First-principles data

We ran r²SCANh on FrGaSiO$_{4}$ [Pna2$_{1}$] and found that its cell volume is 482.2 Å³ and its number of atoms in the cell is 28.